DFT results

Ni4Pd4Cu5 in I4/m was studied in r2SCAN meta-GGA, where its site-projected magnetic moment of Ni equals 0.86 μ_B and its site-projected magnetic moment of Pd equals 0.11 μ_B. FeIr4Zn2Sn in P4/mmm was studied in r2SCAN meta-GGA, where its site-projected magnetic moment of Fe equals 3.45 μ_B and its site-projected magnetic moment of Ir equals 0.27 μ_B. Within r2SCAN meta-GGA, Rb3Li2RhF9 in P-3m1 is found to have a site-projected magnetic moment of Rh of 0.58 μ_B. AgCdMnCl6 in P-31c was studied in r²SCAN+U, where its site-projected magnetic moment of Ag equals -0.20 μ_B, its site-projected magnetic moment of Mn equals 4.19 μ_B and its site-projected magnetic moment of Cl equals -0.04 μ_B. Within r2SCAN meta-GGA, V4MoFe3 in Pmmm is found to have a site-projected magnetic moment of Mo of 0.47 μ_B. MnAgAuAl in F-43m was studied in r2SCAN meta-GGA, where its site-projected magnetic moment of Mn equals 4.11 μ_B, its site-projected magnetic moment of Au equals 0.04 μ_B and its site-projected magnetic moment of Al equals -0.07 μ_B. LaCoB in P4/nmm was studied in r²SCAN+rVV10, where its site-projected magnetic moment of La equals 0.08 μ_B. Zr3Co2Rh in P4/mmm was studied in r2SCAN meta-GGA, where its site-projected magnetic moment of Co equals 1.58 μ_B and its site-projected magnetic moment of Rh equals 0.13 μ_B. MoNi5Pt6 in Immm was studied in r2SCAN meta-GGA, where its site-projected magnetic moment of Mo equals -0.10 μ_B. K3Pu2ZrSe6 in C2/m was studied in r²SCAN+rVV10, where its site-projected magnetic moment of Pu equals 5.00 μ_B and its site-projected magnetic moment of Zr equals 0.27 μ_B. FeNbTe2 in P21/c was studied in r²SCAN+rVV10, where its site-projected magnetic moment of Fe equals 2.52 μ_B and its site-projected magnetic moment of Nb equals -0.38 μ_B. Within r2SCAN meta-GGA, Ni8Ir2Ga in C2/m is found to have a site-projected magnetic moment of Ir of 0.50 μ_B and a site-projected magnetic moment of Ga of -0.03 μ_B.